Calculated properties

compound; symmetry; theory; relative energy ΔE of the half-Heusler structure (RPA) [meV per atom]
KMgAs; P4/nmm; the RPA on a second structure type (on r2SCAN's orbitals); 382